DFT results

| crystal | space group | method | remark | result | experiment |
|---|---|---|---|---|---|
| a-Si0.47Al0.46Ti0.07O1.493N0.185 | - | a learned potential | - | mass density (ρ) 2.659 g/cm³; atomic number density 77.344 atoms/nm³; mean cation co-ordination number 4.211 | - |
| Sn6Ge5C | P3m1 | r2SCAN meta-GGA | - | calculated density 5.671 g/cm³; mean nearest-neighbour distance 2.516 Å; a-axis length 4.168 Å; unit-cell parameter c 21.17 Å; average distance from the C site to its 4 nearest neighbors 2.403 Å | - |
| Sc3TiAs4 | Cmmm | r2SCAN meta-GGA | - | calculated density 5.12 g/cm³; ΔE vs. competing phases 32 meV atom⁻¹; energy of cohesion 4.96 eV per atom; DOS at EF 0.32 per eV per atom | - |
| C15 Al2Sr | - | r2SCAN meta-GGA | - | calculated density 3.34 g/cm³; ΔE vs. competing phases 15 meV atom⁻¹; energy of cohesion 3.28 eV per atom; DOS at EF 0.44 per eV per atom | Al2Sr (orthorhombic, Imma): density = 3.12 g/cm³ |
| amorphous 43.9In2O3–40.3HfO2–15.8WO3 (mol%) | - | r²SCAN+rVV10 | a learned potential made the glass | mass density (ρ) 7.610 g/cm³; modulus of elasticity 107.623 GPa; mean number of nearest neighbours around a cation 5.792; avg. bond length 2.109 Å; ΔEf -2.426 eV per atom | - |
| SnPt2Ba5 | I4/mcm, No. 140 | r2SCAN meta-GGA | - | calculated density 6.695 g/cm³; mean nearest-neighbour distance 3.269 Å; a-axis length 8.608 Å; unit-cell parameter c 16.01 Å; average distance from the Ba site to the atoms in its nearest-neighbour shell 3.552 Å | - |
| amorphous Ga78Zn22 oxide | - | r²SCAN+rVV10 | a learned potential made the glass | mass density (ρ) 5.202 g/cm³; modulus of elasticity 105.869 GPa; mean number of nearest neighbours around a cation 4.447; avg. bond length 1.905 Å; ΔEf -1.919 eV per atom | - |
| AlGa6Zn3Ge3N13 | P63, No. 173 | r2SCAN meta-GGA | - | calculated density 5.87 g/cm³; ΔE vs. competing phases 38 meV atom⁻¹; energy of cohesion 4.35 eV per atom | - |